Simulation summary

Q: What does r2SCAN+rVV10 give for ZrWGeS6 (No. 156)?
A: The unit cell volume is 179.8 Å³ and the number of formula units Z is 1.

Task: estimate the MACE-MPA-0 (machine-learned potential) result for ZrSc2Ru3P3 (No. 38).
Answer: volume of the conventional unit cell 273.8 Å³ and number of formula units Z 2

Q: What does r2SCAN give for Cu55Au4Si7 (No. 2)?
A: The unit cell volume is 789.4 Å³ and the number of formula units Z is 1.

Q: What does r2SCAN+rVV10 give for SnZn4SSe4 (No. 160)?
A: The cell volume (hexagonal axes, 30 atoms) is 719.3 Å³.

Q: What does r2SCAN give for In6B (No. 8)?
A: The volume of the unit cell is 3978 Å³ and the number of atoms in the cell is 154.

Q: What does PBEsol give for wurtzite BeO (P63mc)?
A: The volume of the unit cell (Z = 2) is 27.33 Å³.

Task: estimate the r2SCAN result for AgZnVO4 (No. 82).
Answer: unit cell volume 210.6 Å³ and number of formula units Z 2

Q: What does PBEsol give for Mg3As2 (Pn-3m)?
A: The unit cell volume is 233.8 Å³ and the number of formula units Z is 2.

Task: estimate the PBE result for Cs3U3Se2S4 (No. 12).
Answer: cell volume V 740.6 Å³ and number of formula units Z 2

Q: What does r2SCAN give for gahnite (ZnAl2O4)?
A: The conventional cell volume (56 atoms) is 527.5 Å³.

Task: estimate the PET-OMat-S (machine-learned potential) result for AgSbSn (No. 38) (remark: doubtful: it relaxed to a cell whose proportions differ from the given one's by over 8%).
Answer: volume of the conventional unit cell (Z = 2) 149.5 Å³

Task: estimate the r2SCAN result for KAgC2 (No. 123).
Answer: cell volume V (4 atoms) 95.76 Å³

Task: estimate the r2SCAN result for Sc4SnGeN (No. 63).
Answer: conventional cell volume (28 atoms) 542.4 Å³

Task: estimate the PBEsol result for Sc6Zr3SO2 (No. 12).
Answer: cell volume V 440.5 Å³ and number of atoms in the cell 24

Q: What does PBEsol give for Nb4Co3PtGe4 (No. 6)?
A: The volume of the conventional unit cell is 170.7 Å³ and the number of atoms in the cell is 12.

Q: What does r2SCAN give for BaSc12S14 (No. 123)?
A: The conventional cell volume (Z = 1) is 526.0 Å³.

Task: estimate the rev-vdW-DF2 result for SnWS2Se2 (No. 164).
Answer: unit-cell volume 130.4 Å³, number of formula units Z 1 and volume per atom 21.73 Å³

Task: estimate the r2SCAN result for Li3RuCu3 (No. 147).
Answer: cell volume (14 atoms) 207.9 Å³ and volume per atom 14.85 Å³

Task: estimate the PBEsol result for Sr2Al3GaS4Se4 (No. 6).
Answer: volume of the conventional unit cell 343.0 Å³, number of formula units Z 1 and volume per atom 24.50 Å³

Task: estimate the r2SCAN+rVV10 result for KIn4(PF6)4Br (No. 79).
Answer: unit cell volume (68 atoms) 1057 Å³ and volume per atom 15.55 Å³

Q: What does r2SCAN give for LiAgS (No. 67)?
A: The volume of the conventional unit cell (12 atoms) is 228.4 Å³.

Task: estimate the PBEsol result for monoclinic ZrO2 (P21/c).
Answer: conventional cell volume 139.5 Å³, number of formula units Z 4 and volume per atom 11.63 Å³

Q: What does EAM (force field) give for B2 MgAg?
A: The cell volume (Z = 1) is 39.34 Å³.

Task: estimate the r2SCAN+U result for K3NaFeCl6 (No. 11).
Answer: conventional cell volume (Z = 2) 928.6 Å³

Task: estimate the rev-vdW-DF2 result for N (Immm) (remark: doubtful: two programs disagree under rev-vdW-DF2).
Answer: volume of the unit cell (4 atoms) 87.30 Å³ and volume per atom 21.83 Å³

Q: What does r2SCAN give for Cs2K2ZnBi2 (R-3m)?
A: The unit cell volume (hexagonal axes, Z = 3) is 1035 Å³.

Task: estimate the HSE06 result for CaB2O4(II).
Answer: volume of the conventional unit cell (Z = 8) 580.7 Å³

Q: What does r2SCAN give for La3Ni3Al (No. 63)?
A: The unit cell volume (Z = 4) is 602.0 Å³.

Q: What does r2SCAN+D3(BJ) give for Li4BaBi2 (No. 166)?
A: The unit-cell volume (hexagonal axes, Z = 3) is 534.4 Å³.

Task: estimate the MACE-MPA-0 (machine-learned potential) result for Si6C5Ge (No. 157).
Answer: unit-cell volume (12 atoms) 146.5 Å³ and volume per atom 12.21 Å³

Q: What does r2SCAN give for Sn2PbSi5 (No. 35)?
A: The cell volume V (16 atoms) is 409.1 Å³.

Task: estimate the SevenNet-0 (machine-learned potential) result for Zr4Nb2Fe3Zn3 (No. 12).
Answer: cell volume V 398.8 Å³, number of atoms in the cell 24 and volume per atom 16.62 Å³